{"formula": "rhombohedral YNaO₂", "sg": "R3̄m", "case": "temperature: 300", "xc": "r2SCAN meta-GGA", "lattice contribution to the c-axis thermal conductivity at room temperature from Boltzmann transport theory at the r2SCAN level [W m⁻¹ K⁻¹]": 4.30}
{"formula": "rhombohedral ThOBr₂", "sg": "R3m", "case": "temperature: 300", "xc": "r2SCAN+rVV10", "lattice contribution to the c-axis thermal conductivity at room temperature from Boltzmann transport theory at the r2SCAN level [W m⁻¹ K⁻¹]": 1.54}
{"formula": "MgZn3S4", "sg": "P-43m", "case": "temperature: 300", "xc": "r2SCAN meta-GGA", "lattice contribution to the c-axis thermal conductivity at room temperature from Boltzmann transport theory at the r2SCAN level [W m⁻¹ K⁻¹]": 19.12, "κL(isotopically pure)/κL(natural) − 1 (r2SCAN, 300 K) [%]": 3.7}
{"formula": "tetragonal PbCs₂Ge", "sg": "P4̄2c", "case": "temperature: 300", "xc": "r2SCAN meta-GGA", "lattice contribution to the c-axis thermal conductivity at room temperature from Boltzmann transport theory at the r2SCAN level [W m⁻¹ K⁻¹]": 0.15}
{"formula": "Zn4SnP4", "sg": "P-4m2", "case": "temperature: 300", "xc": "r2SCAN meta-GGA", "lattice contribution to the c-axis thermal conductivity at room temperature from Boltzmann transport theory at the r2SCAN level [W m⁻¹ K⁻¹]": 3.73}
{"formula": "PbFCl-type ZrOS", "case": "temperature: 300", "xc": "r2SCAN+rVV10", "lattice contribution to the c-axis thermal conductivity at room temperature from Boltzmann transport theory at the r2SCAN level [W m⁻¹ K⁻¹]": 11.83}
{"formula": "Zn2SeS", "sg": "P-4m2", "case": "temperature: 300", "xc": "r2SCAN meta-GGA", "lattice contribution to the c-axis thermal conductivity at room temperature from Boltzmann transport theory at the r2SCAN level [W m⁻¹ K⁻¹]": 17.05}
{"formula": "zircon-type CeSiO₄", "case": "temperature: 300", "xc": "r2SCAN meta-GGA", "lattice contribution to the c-axis thermal conductivity at room temperature from Boltzmann transport theory at the r2SCAN level [W m⁻¹ K⁻¹]": 12.97}
{"formula": "CsInSe2", "sg": "C2/c", "case": "temperature: 300", "xc": "r2SCAN+rVV10", "lattice contribution to the c-axis thermal conductivity at room temperature from Boltzmann transport theory at the r2SCAN level [W m⁻¹ K⁻¹]": 0.28}
{"formula": "Ge2SeS", "sg": "Pmc21", "case": "temperature: 300", "xc": "r2SCAN+rVV10", "lattice contribution to the c-axis thermal conductivity at room temperature from Boltzmann transport theory at the r2SCAN level [W m⁻¹ K⁻¹]": 1.55}
{"formula": "rhombohedral SnInSiAs", "sg": "R3m", "case": "temperature: 300", "xc": "r2SCAN+rVV10", "lattice contribution to the c-axis thermal conductivity at room temperature from Boltzmann transport theory at the r2SCAN level [W m⁻¹ K⁻¹]": 28.85}
{"formula": "tetragonal Be₂GeO₄", "sg": "I4̄2m", "case": "temperature: 300", "xc": "r2SCAN meta-GGA", "lattice contribution to the c-axis thermal conductivity at room temperature from Boltzmann transport theory at the r2SCAN level [W m⁻¹ K⁻¹]": 78.33, "κL(isotopically pure)/κL(natural) − 1 (r2SCAN, 300 K) [%]": 9.3}
{"formula": "B4 MgS", "case": "temperature: 300", "xc": "r2SCAN meta-GGA", "lattice contribution to the c-axis thermal conductivity at room temperature from Boltzmann transport theory at the r2SCAN level [W m⁻¹ K⁻¹]": 42.26}